First-principles data

formula & symmetry & system & method & remark & result \\
\hline
SrP2 & P21/c & Ge on P's site, site 4e at 0.43 0.6 0.28 & r2SCAN with HSE06 band edges & - & zero-phonon energy for hole capture at a centre of charge -1 0.75 eV; reorganisation energy λ for hole capture by a centre of charge -1 0.23 eV; average phonon energy for hole capture in charge state -1 21 meV; lower-bound estimate of the Huang–Rhys parameter S for hole trapping in charge state -1 11.0; classical activation barrier to radiationless hole capture at a centre of charge -1 0.30 eV; PL peak position for radiative hole capture by the -1 charge state 0.52 eV \\
BaSm2PtO5 & P4/mbm & K on Ba's site & r2SCAN with HSE06 band edges & further charges may be stable & 0–0 transition energy for electron capture starting from charge state 0 3.27 eV; Franck–Condon relaxation energy on electron trapping by the 0 charge state 0.72 eV; mean phonon energy of the q → q − 1 electron-capture transition with q = 0 72 meV; Huang–Rhys factor (lower bound) for electron capture in the 0 charge state 10.1; classical energy barrier to non-radiative electron capture by the defect in charge state 0 2.25 eV; peak emission energy E$_{em}$ for electron capture at charge 0 (if radiative) 2.55 eV \\
ordered Hg$_{0.5}$Cd$_{0.5}$O & No. 12 & Hg self-interstitial (Hg$_{\mathrm{i}}$) & r2SCAN with HSE06 band edges & further charges may be stable; The perfect crystal gains by a distortion that a defect or a carrier set off in another calculation, so it is probably unstable at 0 K, and these numbers are for the undistorted form & zero-phonon energy for hole capture at a centre of charge +1 1.18 eV; reorganisation energy λ for hole capture by a centre of charge +1 0.80 eV; average phonon energy for hole capture in charge state +1 19 meV; classical activation barrier to radiationless hole capture at a centre of charge +1 0.05 eV \\
ordered Sc$_{0.125}$Al$_{0.875}$N & No. 8 & Cr replacing Sc (Cr$_{\mathrm{Sc}}$) & r2SCAN with HSE06 band edges & - & zero-phonon energy for hole capture at a centre of charge 0 3.19 eV; reorganisation energy λ for hole capture by a centre of charge 0 0.72 eV; average phonon energy for hole capture in charge state 0 85 meV; lower-bound estimate of the Huang–Rhys parameter S for hole trapping in charge state 0 8.5; classical activation barrier to radiationless hole capture at a centre of charge 0 2.13 eV; PL peak position for radiative hole capture by the 0 charge state 2.47 eV \\
ordered In$_{0.125}$Al$_{0.875}$N & No. 8 & Ni replacing In (Ni$_{\mathrm{In}}$) & r2SCAN with HSE06 band edges & - & zero-phonon energy for hole capture at a centre of charge -1 2.73 eV; reorganisation energy λ for hole capture by a centre of charge -1 0.53 eV; average phonon energy for hole capture in charge state -1 78 meV; lower-bound estimate of the Huang–Rhys parameter S for hole trapping in charge state -1 6.8; classical activation barrier to radiationless hole capture at a centre of charge -1 2.30 eV; PL peak position for radiative hole capture by the -1 charge state 2.20 eV \\
ceria (cerium(IV) oxide) & - & Ru in an interstitial position (Ru$_{\mathrm{i}}$) & HSE06 & - & zero-phonon energy for hole capture at a centre of charge +3 2.09 eV; reorganisation energy λ for hole capture by a centre of charge +3 1.53 eV; average phonon energy for hole capture in charge state +3 39 meV; lower-bound estimate of the Huang–Rhys parameter S for hole trapping in charge state +3 39.3; classical activation barrier to radiationless hole capture at a centre of charge +3 0.05 eV \\
Y$_{4}$Zr$_{3}$O$_{12}$ & No. 2 & Zr self-interstitial (Zr$_{\mathrm{i}}$) & r2SCAN with HSE06 band edges & - & zero-phonon energy for hole capture at a centre of charge +3 3.61 eV; reorganisation energy λ for hole capture by a centre of charge +3 0.94 eV; average phonon energy for hole capture in charge state +3 63 meV; lower-bound estimate of the Huang–Rhys parameter S for hole trapping in charge state +3 15.0; classical activation barrier to radiationless hole capture at a centre of charge +3 1.90 eV; PL peak position for radiative hole capture by the +3 charge state 2.67 eV \\
Sr$_{2}$InTaO$_{6}$ & No. 12 & Li replacing Sr (Li$_{\mathrm{Sr}}$) & r2SCAN with HSE06 band edges & - & 0–0 transition energy for electron capture starting from charge state 0 4.67 eV; Franck–Condon relaxation energy on electron trapping by the 0 charge state 1.24 eV; mean phonon energy of the q → q − 1 electron-capture transition with q = 0 49 meV; Huang–Rhys factor (lower bound) for electron capture in the 0 charge state 25.3; classical energy barrier to non-radiative electron capture by the defect in charge state 0 2.38 eV; peak emission energy E$_{em}$ for electron capture at charge 0 (if radiative) 3.43 eV \\
tetragonal scheelite bismuth orthovanadate & - & Sn replacing Bi (Sn$_{\mathrm{Bi}}$) & r2SCAN with HSE06 band edges & - & zero-phonon energy for hole capture at a centre of charge -1 1.87 eV; reorganisation energy λ for hole capture by a centre of charge -1 0.75 eV; average phonon energy for hole capture in charge state -1 54 meV; lower-bound estimate of the Huang–Rhys parameter S for hole trapping in charge state -1 14.1; classical activation barrier to radiationless hole capture at a centre of charge -1 0.41 eV; PL peak position for radiative hole capture by the -1 charge state 1.12 eV \\
LuBiO3 & Pnma & O vacancy, site 8d at 0.18 0.56 0.67 & r2SCAN with HSE06 band edges & further charges may be stable & zero-phonon energy for hole capture at a centre of charge 0 2.00 eV; reorganisation energy λ for hole capture by a centre of charge 0 0.72 eV; average phonon energy for hole capture in charge state 0 41 meV; lower-bound estimate of the Huang–Rhys parameter S for hole trapping in charge state 0 17.5; classical activation barrier to radiationless hole capture at a centre of charge 0 0.56 eV; PL peak position for radiative hole capture by the 0 charge state 1.27 eV \\
tricalcium orthophosphate (Ca$_{3}$(PO$_{4}$)$_{2}$) & No. 166 & N replacing O (N$_{\mathrm{O}}$), 18h site at (0.16, 0.84, 0.57) & r2SCAN with HSE06 band edges & further charges may be stable & 0–0 transition energy for electron capture starting from charge state 0 4.88 eV; Franck–Condon relaxation energy on electron trapping by the 0 charge state 1.68 eV; mean phonon energy of the q → q − 1 electron-capture transition with q = 0 73 meV; Huang–Rhys factor (lower bound) for electron capture in the 0 charge state 23.0; peak emission energy E$_{em}$ for electron capture at charge 0 (if radiative) 3.21 eV \\
BaAu2O4 & I41/a & interstitial H & r2SCAN with HSE06 band edges & further charges may be stable & zero-phonon energy for hole capture at a centre of charge -1 2.00 eV; reorganisation energy λ for hole capture by a centre of charge -1 0.42 eV; PL peak position for radiative hole capture by the -1 charge state 1.58 eV; free-to-bound emission linewidth at 300 K (hole capture in charge state -1) 0.53 eV \\
Mg$_{2}$(SeO$_{3}$)F$_{2}$ & No. 62 & antisite O on the F sublattice (O$_{\mathrm{F}}$) & r2SCAN with HSE06 band edges & - & 0–0 transition energy for electron capture starting from charge state 0 4.22 eV; Franck–Condon relaxation energy on electron trapping by the 0 charge state 1.25 eV; mean phonon energy of the q → q − 1 electron-capture transition with q = 0 60 meV; Huang–Rhys factor (lower bound) for electron capture in the 0 charge state 20.8; classical energy barrier to non-radiative electron capture by the defect in charge state 0 1.75 eV; peak emission energy E$_{em}$ for electron capture at charge 0 (if radiative) 2.96 eV \\
Sr2ZnSi2O7 & P-421m & Li on Zn's site & r2SCAN with HSE06 band edges & further charges may be stable & 0–0 transition energy for electron capture starting from charge state 0 4.39 eV; Franck–Condon relaxation energy on electron trapping by the 0 charge state 1.69 eV; mean phonon energy of the q → q − 1 electron-capture transition with q = 0 64 meV; Huang–Rhys factor (lower bound) for electron capture in the 0 charge state 26.5; classical energy barrier to non-radiative electron capture by the defect in charge state 0 1.07 eV; peak emission energy E$_{em}$ for electron capture at charge 0 (if radiative) 2.70 eV \\
wurtzite GaN & P63mc & Mn on Ga's site & HSE06 & - & zero-phonon energy for hole capture at a centre of charge -1 1.61 eV; reorganisation energy λ for hole capture by a centre of charge -1 0.57 eV; average phonon energy for hole capture in charge state -1 67 meV; lower-bound estimate of the Huang–Rhys parameter S for hole trapping in charge state -1 8.5; classical activation barrier to radiationless hole capture at a centre of charge -1 0.48 eV; PL peak position for radiative hole capture by the -1 charge state 1.04 eV \\
magnesium monosulfide (MgS) & No. 160 & Mg self-interstitial (Mg$_{\mathrm{i}}$) & r2SCAN with HSE06 band edges & further charges may be stable & zero-phonon energy for hole capture at a centre of charge +1 3.68 eV; average phonon energy for hole capture in charge state +1 33 meV; PL peak position for radiative hole capture by the +1 charge state 2.68 eV \\
BaYCuTe3 & Cmcm & interstitial H & r2SCAN+rVV10 with HSE06 band edges & - & zero-phonon energy for hole capture at a centre of charge 0 0.66 eV; reorganisation energy λ for hole capture by a centre of charge 0 0.57 eV \\
Y$_{2}$TeSe$_{2}$ & No. 71 & Fe replacing Y (Fe$_{\mathrm{Y}}$) & r2SCAN+rVV10 with HSE06 band edges & - & 0–0 transition energy for electron capture starting from charge state 0 1.17 eV; Franck–Condon relaxation energy on electron trapping by the 0 charge state 0.31 eV; mean phonon energy of the q → q − 1 electron-capture transition with q = 0 19 meV; Huang–Rhys factor (lower bound) for electron capture in the 0 charge state 16.3; classical energy barrier to non-radiative electron capture by the defect in charge state 0 0.60 eV; peak emission energy E$_{em}$ for electron capture at charge 0 (if radiative) 0.86 eV \\
Ba$_{3}$Sb$_{2}$S$_{7}$ & No. 15 & N replacing S (N$_{\mathrm{S}}$), Wyckoff position 8f (0.05, 0.25, 0.18) & r2SCAN+rVV10 with HSE06 band edges & - & zero-phonon energy for hole capture at a centre of charge -1 1.86 eV; reorganisation energy λ for hole capture by a centre of charge -1 0.66 eV; PL peak position for radiative hole capture by the -1 charge state 1.20 eV; free-to-bound emission linewidth at 300 K (hole capture in charge state -1) 0.46 eV \\
scheelite-type SrMoO4 & I41/a & Nb on Mo's site & r2SCAN with HSE06 band edges & further charges may be stable & 0–0 transition energy for electron capture starting from charge state 0 3.52 eV; Franck–Condon relaxation energy on electron trapping by the 0 charge state 1.06 eV; mean phonon energy of the q → q − 1 electron-capture transition with q = 0 58 meV; Huang–Rhys factor (lower bound) for electron capture in the 0 charge state 18.2; classical energy barrier to non-radiative electron capture by the defect in charge state 0 1.42 eV; peak emission energy E$_{em}$ for electron capture at charge 0 (if radiative) 2.45 eV \\
La$_{4}$Si$_{2}$O$_{7}$Se$_{3}$ & No. 141 & N replacing Se (N$_{\mathrm{Se}}$), 4b site (0, 0.25, 0.38) & r2SCAN with HSE06 band edges & further charges may be stable & 0–0 transition energy for electron capture starting from charge state 0 2.66 eV; Franck–Condon relaxation energy on electron trapping by the 0 charge state 0.69 eV; mean phonon energy of the q → q − 1 electron-capture transition with q = 0 48 meV; Huang–Rhys factor (lower bound) for electron capture in the 0 charge state 14.3; classical energy barrier to non-radiative electron capture by the defect in charge state 0 1.41 eV; peak emission energy E$_{em}$ for electron capture at charge 0 (if radiative) 1.97 eV \\
BaLu$_{2}$O$_{4}$ & No. 62 & vacant O site (Va$_{\mathrm{O}}$), 4c site (0.07, 0.25, 0.57) & DD-RSH-CAM & further charges may be stable & zero-phonon energy for hole capture at a centre of charge +1 3.81 eV; reorganisation energy λ for hole capture by a centre of charge +1 0.99 eV; average phonon energy for hole capture in charge state +1 47 meV; lower-bound estimate of the Huang–Rhys parameter S for hole trapping in charge state +1 20.9; classical activation barrier to radiationless hole capture at a centre of charge +1 2.00 eV; PL peak position for radiative hole capture by the +1 charge state 2.81 eV \\
scheelite-type calcium molybdenum oxide & No. 88 & La replacing Ca (La$_{\mathrm{Ca}}$) & HSE06 & further charges may be stable & zero-phonon energy for hole capture at a centre of charge 0 4.39 eV; reorganisation energy λ for hole capture by a centre of charge 0 1.03 eV; average phonon energy for hole capture in charge state 0 87 meV; lower-bound estimate of the Huang–Rhys parameter S for hole trapping in charge state 0 11.8; classical activation barrier to radiationless hole capture at a centre of charge 0 2.74 eV; PL peak position for radiative hole capture by the 0 charge state 3.36 eV \\
NaCl-type baria & - & vacant O site (Va$_{\mathrm{O}}$) & r2SCAN with HSE06 band edges & further charges may be stable & zero-phonon energy for hole capture at a centre of charge +1 2.30 eV; reorganisation energy λ for hole capture by a centre of charge +1 0.59 eV; average phonon energy for hole capture in charge state +1 38 meV; lower-bound estimate of the Huang–Rhys parameter S for hole trapping in charge state +1 15.4; classical activation barrier to radiationless hole capture at a centre of charge +1 1.25 eV; PL peak position for radiative hole capture by the +1 charge state 1.72 eV \\